{"formula": "monoclinic Ti9SnO20", "sg": "C2/m, monoclinic", "case": "neutral O monovacancy, 4i, frac. coords. 0.06 0 0.25, μ_O at the O-rich limit", "xc": "r2SCAN", "ΔE_f without atomic relaxation [eV]": 5.58, "Δμ_tot [Bohr magnetons]": 0.0}
{"formula": "Ba2VN3", "sg": "Cmce", "xc": "r²SCAN+SOC", "relaxation-time-normalized electrical conductivity of the undoped crystal at 900 K [×10¹⁸ per Ω m s]": 0.00012}
{"formula": "orthorhombic barium germanate", "case": "O interstitial", "xc": "r²SCAN with HSE06 band edges", "charge-state transition level (2+/1+) referenced to the VBM [eV]": 0.09, "charge-state transition level (2+/1+) under the CBM [eV]": 5.40, "charge-state transition level (1+/0) referenced to the VBM [eV]": 1.36, "charge-state transition level (1+/0) under the CBM [eV]": 4.13, "charge-state transition level (0/1-) referenced to the VBM [eV]": 2.96, "charge-state transition level (0/1-) under the CBM [eV]": 2.53}
{"formula": "rhombohedral InGaS2", "sg": "R3m, rhombohedral", "case": "-1% strain applied along the [0001] axis", "xc": "r²SCAN+D3(BJ)", "lowest q = 0 optical phonon frequency ν_opt (minus sign if imaginary) [1/cm]": 23.58}
{"formula": "Ca3Mg7Ag2", "sg": "R-3m", "xc": "r2SCAN", "silver 4d occupation number per atom": 9.9, "Ag 4d-band center vs. E_F (occupied states) [eV]": -5.20}
{"formula": "orthorhombic CdSnSbP", "sg": "I212121, orthorhombic", "case": "free carriers (electrons)", "xc": "r²SCAN+SOC", "remark": "The undoped crystal's own electrons and holes change the coefficient by 10 μV/K or more up to 10¹⁸ per cm³ at 600 K and up to 10¹⁹ at 900 K, and the second set's often at heavier doping and lower temperature too. Those values hang on the gap, and on giving electrons and holes the same relaxation time. r2SCAN usually makes a gap too narrow. HSE06 gives these bands a gap of 0.28 eV", "S (300 K, doping 1e+18 cm⁻³) [μV/K]": -85, "S (300 K, doping 1e+19 cm⁻³) [μV/K]": -47}
{"formula": "CaLaBi6", "sg": "P4/mmm", "xc": "r²SCAN+rVV10", "imaginary part of the dielectric constant due to interband transitions at 3 eV": 12, "imaginary part of the dielectric constant due to interband transitions at 5 eV": 5.3}
{"formula": "tetragonal La2Mn3CuGe4", "sg": "P-4m2, tetragonal", "xc": "r2SCAN", "enthalpy of formation [eV atom⁻¹]": -0.62}
{"formula": "CeCr2Al20", "sg": "Fd-3m", "xc": "r2SCAN", "saturation magnetization [T]": 0.095, "spin polarization P at the Fermi energy [%]": 10}
{"formula": "tetragonal La2Cu2O5", "sg": "P42/m, tetragonal", "xc": "r²SCAN shifted to the HSE06 gap", "E_onset (direct absorption, α = 1/μm) [eV]": 3.12, "calculated energy difference ΔE (absorption onset minus band gap) [eV]": 0.00, "E_onset (direct absorption, α = 10/μm) [eV]": 3.17, "direct absorption coefficient at 589 nm [per μm]": 0.00, "limiting efficiency of a 0.5-micrometre-thick solar cell based on the direct absorption spectrum [%]": 3.3}
{"formula": "LiURuO6", "sg": "P-31c", "xc": "r2SCAN", "spacing between the uppermost valence band and the next one of like spin [eV]": 0.03}
{"formula": "orthorhombic MgAgZn", "sg": "Immm, orthorhombic", "xc": "r2SCAN", "spectral position of the reflectivity minimum [nm]": 620, "R at the reflectance dip [%]": 69}